hexagonal Pt2InSn2 (P63/mmc, #194) / r²SCAN / avg. Bader vol. (Pt): 24.1 Å^3 / avg. Bader vol. (In): 18.4 Å^3 / avg. Bader vol. (Sn): 20.4 Å^3